First-principles data

With DFT (LDA), we obtain for LaRu3Si2 in P6/mmm a cell volume (6 atoms) of 96.24 Å³. Calculations on intermetallic AgPtCu₄ in F4̄3m, No. 216 with MS1 yield a cell volume of 305.5 Å³ and a number of atoms in the cell of 24. Calculations on intermetallic YScAg in I4mm, No. 107 with OFR2 yield a cell volume of 143.0 Å³, a number of atoms in the cell of 6 and a volume per atom of 23.83 Å³. With DFT-r2SCAN, we obtain for CsTa₉GaTe₄ (cesium tantalum gallium telluride) in P4/mmm, No. 123 a cell volume of 363.2 Å³ and a number of atoms in the cell of 15. With rev-vdW-DF2, we obtain for PdTa₂S₆ (palladium tantalum sulfide) in C2/m, No. 12 a cell volume of 348.7 Å³ and a number of formula units Z of 2. With SCAN, we obtain for Zr₂InC MAX phase a cell volume (Z = 2) of 146.2 Å³ and a volume per atom of 18.28 Å³. Calculations on Fe2CoAl in Immm with DFT-r2SCAN yield a cell volume of 94.88 Å³ and a number of atoms in the cell of 8. Calculations on In4NPSbAs in I-4 with r2SCAN50 yield a cell volume (16 atoms) of 387.4 Å³. Calculations on Ag₂MgSiS₂Se₂ in C2, No. 5 with PET-MAD-S 1.6 (machine-learned potential) yield a cell volume of 372.3 Å³, a number of formula units Z of 2 and a volume per atom of 23.27 Å³. Calculations on hcp Ni in P63/mmc with r2SCAN+rVV10 yield a cell volume of 20.83 Å³, a number of atoms in the cell of 2 and a volume per atom of 10.41 Å³. Calculations on intermetallic NbIr₅Ga₄ in P4/mmm, No. 123 with DFT-r2SCAN yield a cell volume (10 atoms) of 142.2 Å³ and a volume per atom of 14.22 Å³. With DFT-PBE, we obtain for AlScInN₃ (aluminum scandium indium nitride) in Imm2, No. 44 a cell volume (12 atoms) of 132.5 Å³. Calculations on ZnV₂O₆ (zinc metavanadate) in Amm2, No. 38 with MACE-MPA-0 (machine-learned potential) yield a cell volume (Z = 2) of 285.0 Å³. Calculations on ScAsO₄ (scandium arsenate) in Cmcm, No. 63 with DFT-r2SCAN yield a cell volume (Z = 4) of 308.0 Å³ and a volume per atom of 12.83 Å³. With MACE-MPA-0 (machine-learned potential), we obtain for CdHgSSe in P3m1, No. 156 a cell volume of 114.6 Å³, a number of formula units Z of 1 and a volume per atom of 28.64 Å³. With optB86b-vdW, we obtain for α-lead monoxide a cell volume of 80.67 Å³ and a number of atoms in the cell of 4. With DFT-r2SCAN, we obtain for Y2RhIr in P4/mmm a cell volume (Z = 1) of 79.68 Å³. With MACE-MPA-0 (machine-learned potential), we obtain for NaLiSbNbS₆ in R3, No. 146 a cell volume (hexagonal axes) of 737.2 Å³ and a number of formula units Z of 3. Calculations on Pb₂Mn₃O₈ (lead manganese oxide) in C2/m, No. 12 with r2SCAN+U+rVV10 yield a cell volume (26 atoms) of 337.7 Å³. Calculations on Sr₂RuSnO₆ (strontium ruthenium tin oxide) in C2/m, No. 12 with SevenNet-l3i5 (machine-learned potential) yield a cell volume (20 atoms) of 265.4 Å³. With DFT-r2SCAN, we obtain for La₂Ru₄IrB₄ (lanthanum ruthenium iridium boride) in Fmmm, No. 69 a cell volume (44 atoms) of 631.8 Å³ and a volume per atom of 14.36 Å³. Calculations on intermetallic MgZrIrAl in F4̄3m, No. 216 with DFT-r2SCAN yield a cell volume (Z = 4) of 264.6 Å³ and a volume per atom of 16.54 Å³. With DFT-r2SCAN, we obtain for Mn₃C (trimanganese carbide) in Pnma, No. 62 a cell volume (Z = 4) of 171.7 Å³. Calculations on KMnF₅ (potassium manganese fluoride) in P4/m, No. 83 with r2SCAN+U yield a cell volume of 106.5 Å³ and a number of formula units Z of 1. Calculations on Li3Sb in Fm-3m with DFT-PBEsol yield a cell volume of 275.7 Å³ and a number of atoms in the cell of 16. Calculations on intermetallic CdScPdNi in P4̄3m, No. 215 with PET-OMat-S (machine-learned potential) yield a cell volume of 268.1 Å³ and a number of formula units Z of 4. With HSEsol, we obtain for CsCdSb (cesium cadmium antimonide) in Cmcm, No. 63 a cell volume (Z = 4) of 447.1 Å³ and a volume per atom of 37.26 Å³. With GFN1-xTB (tight binding), we obtain for ordered In₀.₂₅Ga₀.₇₅P₀.₅As₀.₅ in R3m, No. 160 a cell volume (hexagonal axes, 24 atoms) of 566.8 Å³. Calculations on CdZn2STe2 in Cm with Stillinger-Weber (force field) yield a cell volume of 323.3 Å³ and a number of formula units Z of 2. Calculations on Co2AgAl3 in P4/mmm with HISS yield a cell volume of 77.12 Å³ and a number of atoms in the cell of 6. With DFT-r2SCAN, we obtain for Ca₃Pu₂MoN₆ (calcium plutonium molybdenum nitride) in C2/m, No. 12 a cell volume (24 atoms) of 331.7 Å³ and a volume per atom of 13.82 Å³. Calculations on CuPt-ordered Ga₀.₅Al₀.₅As with DFT-PBEsol yield a cell volume (hexagonal axes, 12 atoms) of 273.8 Å³ and a volume per atom of 22.82 Å³.